Calculated properties

Calculations on Al₃P₂Sb (P3m1, no. 156) with DFT-LDA yield a formation energy from the elements of -0.39 eV/atom.
Calculations on AsBrCa₂ (R-3m, no. 166) with GGA-PBEsol yield an elastic-constant Debye temperature T_D of 267.5 K.
In experiments on unstrained Sn (grey, Fd-3m), the density is 5770 kg/m³ (298 K). Calculations on α-Sn (-1% biaxial strain parallel to (001)) with GGA-PBEsol yield a crystal density of 5.718 g/cc, an average nearest-neighbor distance of 2.819 Å, a smallest first-neighbour distance of tin of 2.819 Å and a first-shell Sn bond distance (max.) of 2.819 Å.
With r²SCAN, we obtain for Au₂BaO₈Sr₄ (I4/mmm, no. 139) an effective hole mass m_h* along the direction of largest mass of 3.49 m₀, a separation ΔE between the top valence band and the next lower band at the hole band edge of 0.22 eV, a minimum CB to CB+1 separation ΔE_min around the CBM of 1.28 eV and a minimum splitting between the top two valence bands near the VBM of 0.12 eV.
Calculations on ZrPdAl (P-62m) with r²SCAN yield a crystal density of 7.03 g/cc, a formation energy ΔE_cp relative to the most competing phases of -24 meV/atom, a cohesive energy per atom of 5.26 eV/atom and an electronic density of states at the Fermi level N(E_F) of 0.30 per eV per atom.
Calculations on Hg₃Lu (P6₃/mmc, no. 194) with r²SCAN+rVV10, for the best-conducting or the mean polarisation yield an E_pl of the lowest plasmon mode (best-conducting or average polarization) of 11.53 eV.
With r²SCAN+rVV10, we obtain for the (101) face of Ba₃OPt (Pnma, no. 62) an E_vac − E_F of 2.45 eV.
Calculations on As₂Ni₂Sr (I4/mmm, no. 139) with PET-OMat-S (machine-learned potential) yield a cell volume per atom of 17.9 Å³/atom.
Calculations on GeMn₂P (P-6m2, no. 187) with r²SCAN yield a net magnetization of 0.00 μ_B/atom.
With GGA-PBE, we obtain for MoCoAgCu (I-4m2) (on the lattice of MoCoNiCu) a density of states within about 0.2 eV of the Fermi energy of 0.840 states/eV per atom, an average band velocity magnitude at E_F of 2.429 10⁵ m/s and a maximum site-projected spin moment of 0.000 Bohr magnetons.
Calculations on ordered Ta₀.₅Nb₀.₅Mo (Cmm2, no. 35) with PET-OMAD-S (machine-learned potential) yield an isotropic shear modulus μ (Hill approximation) of 61.89 GPa, a VRH-averaged elastic modulus E of 168.8 GPa, a Hill-averaged Poisson ratio of 0.364, a polycrystalline longitudinal elastic wave velocity v_l of 4.948 km/s, a polycrystalline shear wave velocity of 2.290 km/s and an elastic-constant Debye temperature T_D of 302.4 K.
With GGA-PBE, we obtain for T2-MgAl2C2 (P-3m1) an average electron effective mass of 0.36 m₀.